DFT results

Compound	Space group	System	Method	Remark	Result
titanite (CaO5SiTi)	C2/c	hole transport	HSE06+SOC	-	Seebeck coefficient at 300 K (doping 1e+18 per cm³) 733 μV/K; Seebeck coefficient at 300 K (doping 1e+19 per cm³) 535 μV/K; Seebeck coefficient at 300 K (doping 1e+20 per cm³) 338 μV/K; Seebeck coefficient at 300 K (doping 1e+21 per cm³) 154 μV/K
trigonal F6Li2Zr	-	electrons in the conduction band	r²SCAN+SOC	The electrons are so heavy that they may hop rather than move in bands, which the calculation assumes	Seebeck coefficient at 300 K (doping 1e+18 per cm³) -823 μV/K; Seebeck coefficient at 300 K (doping 1e+19 per cm³) -625 μV/K; Seebeck coefficient at 300 K (doping 1e+20 per cm³) -427 μV/K; Seebeck coefficient at 300 K (doping 1e+21 per cm³) -234 μV/K
Sr5As2P6	C2/m	electrons	HSE06+SOC	-	Seebeck coefficient at 300 K (doping 1e+18 per cm³) -449 μV/K; Seebeck coefficient at 300 K (doping 1e+19 per cm³) -270 μV/K; Seebeck coefficient at 300 K (doping 1e+20 per cm³) -161 μV/K; Seebeck coefficient at 300 K (doping 1e+21 per cm³) -50 μV/K
LiSi2B	P42/nmc	holes	r²SCAN+SOC	-	Seebeck coefficient at 300 K (doping 1e+18 per cm³) 330 μV/K; Seebeck coefficient at 300 K (doping 1e+19 per cm³) 149 μV/K; Seebeck coefficient at 300 K (doping 1e+20 per cm³) 45 μV/K; Seebeck coefficient at 300 K (doping 1e+21 per cm³) 72 μV/K
PrAlO3	Pm-3m	holes	r²SCAN+SOC	-	Seebeck coefficient at 300 K (doping 1e+18 per cm³) 642 μV/K; Seebeck coefficient at 300 K (doping 1e+19 per cm³) 444 μV/K; Seebeck coefficient at 300 K (doping 1e+20 per cm³) 252 μV/K; Seebeck coefficient at 300 K (doping 1e+21 per cm³) 97 μV/K
tetragonal CaH4Rb2	I4/mmm	electrons in the conduction band	r²SCAN+SOC	-	Seebeck coefficient at 300 K (doping 1e+18 per cm³) -610 μV/K; Seebeck coefficient at 300 K (doping 1e+19 per cm³) -412 μV/K; Seebeck coefficient at 300 K (doping 1e+20 per cm³) -214 μV/K; Seebeck coefficient at 300 K (doping 1e+21 per cm³) -50 μV/K
monoclinic CuInSTe	Cc	electrons in the conduction band	r²SCAN+SOC	The undoped crystal's own electrons and holes change the coefficient by 10 μV/K or more up to 10¹⁸ per cm³ at 600 K and up to 10¹⁸ at 900 K, and the second set's often at heavier doping and lower temperature too. Those values hang on the gap, and on giving electrons and holes the same relaxation time. r2SCAN usually makes a gap too narrow. HSE06 gives these bands a gap of 1.00 eV	Seebeck coefficient at 300 K (doping 1e+18 per cm³) -194 μV/K; Seebeck coefficient at 300 K (doping 1e+19 per cm³) -65 μV/K; Seebeck coefficient at 300 K (doping 1e+20 per cm³) -33 μV/K
Ba3Ir2H12	P-3m1	electrons	r²SCAN+SOC	-	Seebeck coefficient at 300 K (doping 1e+18 per cm³) -644 μV/K; Seebeck coefficient at 300 K (doping 1e+19 per cm³) -447 μV/K; Seebeck coefficient at 300 K (doping 1e+20 per cm³) -259 μV/K; Seebeck coefficient at 300 K (doping 1e+21 per cm³) -91 μV/K
monoclinic ordered ZnSnAs0.5P1.5	C2	electrons in the conduction band	r²SCAN+SOC	-	Seebeck coefficient at 300 K (doping 1e+18 per cm³) -184 μV/K; Seebeck coefficient at 300 K (doping 1e+19 per cm³) -67 μV/K; Seebeck coefficient at 300 K (doping 1e+20 per cm³) -90 μV/K
Sr2AlSiP	P21/m	holes	r²SCAN+SOC	The undoped crystal's own electrons and holes change the coefficient by 10 μV/K or more up to 10¹⁸ per cm³ at 600 K and up to 10¹⁹ at 900 K, and the second set's often at heavier doping and lower temperature too. Those values hang on the gap, and on giving electrons and holes the same relaxation time. r2SCAN usually makes a gap too narrow. HSE06 gives these bands a gap of 0.73 eV	Seebeck coefficient at 300 K (doping 1e+18 per cm³) 423 μV/K; Seebeck coefficient at 300 K (doping 1e+19 per cm³) 232 μV/K; Seebeck coefficient at 300 K (doping 1e+20 per cm³) 86 μV/K
BaPdO3	P63mc	holes	r²SCAN+SOC	-	Seebeck coefficient at 300 K (doping 1e+18 per cm³) 767 μV/K; Seebeck coefficient at 300 K (doping 1e+19 per cm³) 569 μV/K; Seebeck coefficient at 300 K (doping 1e+20 per cm³) 370 μV/K; Seebeck coefficient at 300 K (doping 1e+21 per cm³) 169 μV/K
monoclinic Ag2HgS2Se2Sn	C2	hole transport	r²SCAN+SOC	The undoped crystal's own electrons and holes change the coefficient by 10 μV/K or more up to 10¹⁸ per cm³ at 300 K, up to 10¹⁹ at 600 K and up to 10²⁰ at 900 K, and the second set's often at heavier doping and lower temperature too. Those values, of which some even have their sign reversed, hang on the gap, and on giving electrons and holes the same relaxation time. r2SCAN usually makes a gap too narrow. HSE06 gives these bands a gap of 0.74 eV	Seebeck coefficient at 300 K (doping 1e+18 per cm³) 497 μV/K; Seebeck coefficient at 300 K (doping 1e+19 per cm³) 368 μV/K; Seebeck coefficient at 300 K (doping 1e+20 per cm³) 188 μV/K; Seebeck coefficient at 300 K (doping 1e+21 per cm³) 74 μV/K
rhombohedral AlAsCdSe	R3m	hole transport	HSE06+SOC	-	Seebeck coefficient at 300 K (doping 1e+18 per cm³) 402 μV/K; Seebeck coefficient at 300 K (doping 1e+19 per cm³) 222 μV/K; Seebeck coefficient at 300 K (doping 1e+20 per cm³) 112 μV/K; Seebeck coefficient at 300 K (doping 1e+21 per cm³) 43 μV/K
rhombohedral S8Sn3Te	R-3m	hole transport	HSE06+SOC	-	Seebeck coefficient at 300 K (doping 1e+18 per cm³) 637 μV/K; Seebeck coefficient at 300 K (doping 1e+19 per cm³) 438 μV/K; Seebeck coefficient at 300 K (doping 1e+20 per cm³) 242 μV/K; Seebeck coefficient at 300 K (doping 1e+21 per cm³) 64 μV/K
monoclinic Ag2Ba3S4	C2/m	electrons in the conduction band	r²SCAN+SOC	-	Seebeck coefficient at 300 K (doping 1e+18 per cm³) -378 μV/K; Seebeck coefficient at 300 K (doping 1e+19 per cm³) -198 μV/K; Seebeck coefficient at 300 K (doping 1e+20 per cm³) -108 μV/K; Seebeck coefficient at 300 K (doping 1e+21 per cm³) -24 μV/K
orthorhombic S2Sc2Se	Immm	electrons in the conduction band	r²SCAN+SOC	-	Seebeck coefficient at 300 K (doping 1e+18 per cm³) -458 μV/K; Seebeck coefficient at 300 K (doping 1e+19 per cm³) -267 μV/K; Seebeck coefficient at 300 K (doping 1e+20 per cm³) -134 μV/K; Seebeck coefficient at 300 K (doping 1e+21 per cm³) -77 μV/K
tetragonal N2Sr2Zn	I4/mmm	hole transport	r²SCAN+SOC	The undoped crystal's own electrons and holes change the coefficient by 10 μV/K or more up to 10¹⁸ per cm³ at 900 K, and the second set's often at heavier doping and lower temperature too. Those values hang on the gap, and on giving electrons and holes the same relaxation time. r2SCAN usually makes a gap too narrow. HSE06 gives these bands a gap of 1.64 eV	Seebeck coefficient at 300 K (doping 1e+18 per cm³) 608 μV/K; Seebeck coefficient at 300 K (doping 1e+19 per cm³) 411 μV/K; Seebeck coefficient at 300 K (doping 1e+20 per cm³) 226 μV/K; Seebeck coefficient at 300 K (doping 1e+21 per cm³) 73 μV/K
Na3AuO2	P42/mnm	holes	HSE06+SOC	The holes are so heavy that they may hop rather than move in bands, which the calculation assumes	Seebeck coefficient at 300 K (doping 1e+18 per cm³) 683 μV/K; Seebeck coefficient at 300 K (doping 1e+19 per cm³) 485 μV/K; Seebeck coefficient at 300 K (doping 1e+20 per cm³) 289 μV/K; Seebeck coefficient at 300 K (doping 1e+21 per cm³) 108 μV/K
monoclinic AgGaSTe	Cc	hole transport	r²SCAN+SOC	The undoped crystal's own electrons and holes change the coefficient by 10 μV/K or more up to 10¹⁸ per cm³ at 900 K, and the second set's often at heavier doping and lower temperature too. Those values hang on the gap, and on giving electrons and holes the same relaxation time. r2SCAN usually makes a gap too narrow. HSE06 gives these bands a gap of 1.58 eV	Seebeck coefficient at 300 K (doping 1e+18 per cm³) 397 μV/K; Seebeck coefficient at 300 K (doping 1e+19 per cm³) 213 μV/K; Seebeck coefficient at 300 K (doping 1e+20 per cm³) 96 μV/K; Seebeck coefficient at 300 K (doping 1e+21 per cm³) 74 μV/K
Pb2O(SO4)	C2/m	holes	r²SCAN+SOC	-	Seebeck coefficient at 300 K (doping 1e+18 per cm³) 714 μV/K; Seebeck coefficient at 300 K (doping 1e+19 per cm³) 515 μV/K; Seebeck coefficient at 300 K (doping 1e+20 per cm³) 318 μV/K; Seebeck coefficient at 300 K (doping 1e+21 per cm³) 125 μV/K
monoclinic Cu2S2SiTe2Zn	C2	electrons in the conduction band	r²SCAN+SOC	-	Seebeck coefficient at 300 K (doping 1e+18 per cm³) -310 μV/K; Seebeck coefficient at 300 K (doping 1e+19 per cm³) -166 μV/K; Seebeck coefficient at 300 K (doping 1e+20 per cm³) -79 μV/K; Seebeck coefficient at 300 K (doping 1e+21 per cm³) -32 μV/K
tetragonal ordered GeTe0.8Se0.2	I4/mmm	electrons in the conduction band	r²SCAN+SOC	The undoped crystal's own electrons and holes change the coefficient by 10 μV/K or more up to 10¹⁹ per cm³ at 300 K, up to 10²⁰ at 600 K and up to 10²⁰ at 900 K, and the second set's often at heavier doping and lower temperature too. Those values, of which some even have their sign reversed, hang on the gap, and on giving electrons and holes the same relaxation time. r2SCAN usually makes a gap too narrow. HSE06 gives these bands a gap of 0.25 eV	Seebeck coefficient at 300 K (doping 1e+20 per cm³) -123 μV/K; Seebeck coefficient at 300 K (doping 1e+21 per cm³) -53 μV/K
orthorhombic GeHgSe	Pmn21	electrons in the conduction band	HSE06+SOC	-	Seebeck coefficient at 300 K (doping 1e+18 per cm³) -416 μV/K; Seebeck coefficient at 300 K (doping 1e+19 per cm³) -222 μV/K; Seebeck coefficient at 300 K (doping 1e+20 per cm³) -68 μV/K
monoclinic F4Ge2O	Cc	electrons in the conduction band	r²SCAN+SOC	-	Seebeck coefficient at 300 K (doping 1e+18 per cm³) -589 μV/K; Seebeck coefficient at 300 K (doping 1e+19 per cm³) -392 μV/K; Seebeck coefficient at 300 K (doping 1e+20 per cm³) -201 μV/K; Seebeck coefficient at 300 K (doping 1e+21 per cm³) -51 μV/K
tetragonal ordered Ba0.5Sr0.5MgF4	I-4	electrons in the conduction band	HSE06+SOC	-	Seebeck coefficient at 300 K (doping 1e+18 per cm³) -411 μV/K; Seebeck coefficient at 300 K (doping 1e+19 per cm³) -220 μV/K; Seebeck coefficient at 300 K (doping 1e+20 per cm³) -72 μV/K
orthorhombic CuKSe3Zr	Cmcm	hole transport	HSE06+SOC	-	Seebeck coefficient at 300 K (doping 1e+18 per cm³) 453 μV/K; Seebeck coefficient at 300 K (doping 1e+19 per cm³) 261 μV/K; Seebeck coefficient at 300 K (doping 1e+20 per cm³) 98 μV/K; Seebeck coefficient at 300 K (doping 1e+21 per cm³) 31 μV/K
Cs2LiY(BH4)6	Fm-3	electrons	HSE06+SOC	-	Seebeck coefficient at 300 K (doping 1e+18 per cm³) -671 μV/K; Seebeck coefficient at 300 K (doping 1e+19 per cm³) -474 μV/K; Seebeck coefficient at 300 K (doping 1e+20 per cm³) -280 μV/K; Seebeck coefficient at 300 K (doping 1e+21 per cm³) -108 μV/K
orthorhombic GeNa2O3	Cmc21	electrons in the conduction band	HSE06+SOC	-	Seebeck coefficient at 300 K (doping 1e+18 per cm³) -387 μV/K; Seebeck coefficient at 300 K (doping 1e+19 per cm³) -197 μV/K; Seebeck coefficient at 300 K (doping 1e+20 per cm³) -60 μV/K
orthorhombic HgP2	Pna21	electrons in the conduction band	HSE06+SOC	-	Seebeck coefficient at 300 K (doping 1e+18 per cm³) -542 μV/K; Seebeck coefficient at 300 K (doping 1e+19 per cm³) -348 μV/K; Seebeck coefficient at 300 K (doping 1e+20 per cm³) -176 μV/K; Seebeck coefficient at 300 K (doping 1e+21 per cm³) -55 μV/K
triclinic C3H4LiN7O	P-1	electrons in the conduction band	r²SCAN+SOC	-	Seebeck coefficient at 300 K (doping 1e+18 per cm³) -581 μV/K; Seebeck coefficient at 300 K (doping 1e+19 per cm³) -384 μV/K; Seebeck coefficient at 300 K (doping 1e+20 per cm³) -195 μV/K; Seebeck coefficient at 300 K (doping 1e+21 per cm³) -43 μV/K
monoclinic N2SSe2Y4	C2/m	hole transport	HSE06+SOC	-	Seebeck coefficient at 300 K (doping 1e+18 per cm³) 524 μV/K; Seebeck coefficient at 300 K (doping 1e+19 per cm³) 328 μV/K; Seebeck coefficient at 300 K (doping 1e+20 per cm³) 150 μV/K; Seebeck coefficient at 300 K (doping 1e+21 per cm³) 47 μV/K
ZnSnSbAs	Cc	holes	r²SCAN+SOC	The undoped crystal's own electrons and holes change the coefficient by 10 μV/K or more up to 10¹⁸ per cm³ at 300 K, up to 10¹⁹ at 600 K and up to 10¹⁹ at 900 K, and the second set's often at heavier doping and lower temperature too. Those values, of which some even have their sign reversed, hang on the gap, and on giving electrons and holes the same relaxation time. r2SCAN usually makes a gap too narrow. HSE06 gives these bands a gap of 0.45 eV	Seebeck coefficient at 300 K (doping 1e+18 per cm³) 283 μV/K; Seebeck coefficient at 300 K (doping 1e+19 per cm³) 159 μV/K; Seebeck coefficient at 300 K (doping 1e+20 per cm³) 74 μV/K; Seebeck coefficient at 300 K (doping 1e+21 per cm³) 29 μV/K